First-principles data

compound  space group  theory  result
Au6Sr2Ge3  P-62m  r²SCAN  unit cell volume (Z = 1) 239.7 Å³
Ni2Pt6Ga  C2/m  r²SCAN  unit cell volume (Z = 2) 256.7 Å³
PbIn2  Fm-3m  r²SCAN  unit cell volume (Z = 4) 393.5 Å³
AgCs3Te  P3m1  r2SCAN+rVV10  unit cell volume (Z = 1) 264.5 Å³
GaIn5P6  P31m  r²SCAN  unit cell volume 297.1 Å³; number of atoms in the cell 12
Pb2Si3Ge5  I-4m2  r²SCAN  unit cell volume 499.7 Å³; number of formula units Z 2
Pr2PdO4  I4/mmm  r²SCAN  unit cell volume 203.6 Å³; number of atoms in the cell 14
HfAgCu  P4/mmm  MACE-MPA-0 (machine-learned potential)  unit cell volume 101.6 Å³; number of formula units Z 2
ZrInN2  R-3m  MACE-MPA-0 (machine-learned potential)  unit cell volume (hexagonal axes, 12 atoms) 155.4 Å³
Sc3Co2Ni  P4/mmm  HSE  unit cell volume 97.97 Å³; number of formula units Z 1; volume per atom 16.33 Å³
Mo5O2S8  Cmcm  r²SCAN  unit cell volume 1084 Å³; number of atoms in the cell 60
Ti4BN2  Cmcm  GGA-PBEsol  unit cell volume (Z = 4) 301.0 Å³
SnZn2In  Fm-3m  GGA-PBEsol  unit cell volume 329.8 Å³; number of formula units Z 4
FeIrYB2  I-4m2  HISS  unit cell volume (Z = 2) 134.0 Å³
Na4MgAu  I422  GGA-PBE  unit cell volume (Z = 2) 350.5 Å³
Sn3BaSb2  C2/m  r2SCAN+rVV10  unit cell volume (24 atoms) 766.8 Å³; volume per atom 31.95 Å³
AlB2-type zirconium boride  P6/mmm  B3LYP  unit cell volume (Z = 1) 31.17 Å³
SnNbTi2  P4/mmm  PET-OMat-S (machine-learned potential)  unit cell volume (Z = 1) 73.66 Å³
Ni2NbZr  Pm  PET-OMat-S (machine-learned potential)  unit cell volume 62.83 Å³; number of formula units Z 1; volume per atom 15.71 Å³
Hg3BeTe3S  R3m  r2SCAN+SOC  unit cell volume (hexagonal axes, Z = 3) 699.8 Å³
AlGa3P4  P3m1  LDA  unit cell volume 158.3 Å³; number of formula units Z 1
CdTl3F5  C2/m  r2SCAN+rVV10  unit cell volume 690.8 Å³; number of atoms in the cell 36
Al4Cu5  I4/mmm  GGA-PBEsol  unit cell volume 233.3 Å³; number of atoms in the cell 18; volume per atom 12.96 Å³
PbAl  P4/mmm  PET-OMAD-S (machine-learned potential)  unit cell volume 48.22 Å³; number of atoms in the cell 2